| crystal | space group | functional | plasma energy [eV] | Fermi velocity v_F (rms) [×10⁵ m/s] | ρ_0λ product [×10⁻¹⁶ Ω m²] | ω_p,min [eV] | maximum Drude plasma frequency [eV] | ρλ product along the best axis [×10⁻¹⁶ Ω m²] |
|---|---|---|---|---|---|---|---|---|
| Ca₂Co₃Rh₂B₄ | Fmmm | r²SCAN | 3.04 | 3.20 | 19.1 | 2.54 | 3.68 | 13.9 |
| Nb2W3Mo4 | P-3m1 | r²SCAN | 6.24 | 7.35 | 9.96 | 6.13 | 6.29 | 9.87 |